Simulation summary

According to r2SCAN meta-GGA, Na2Ru3O8 (space group C2/m) has a nearest neighbours (Ru–O) of 1.93 Å and a nearest neighbours (Na–O) of 2.33 Å.